DFT-r2SCAN run on quaternary Heusler MnRhCoSn, (110) slab, film 8.6 angstroms in thickness finished: net spin moment = 1.38 μB per atom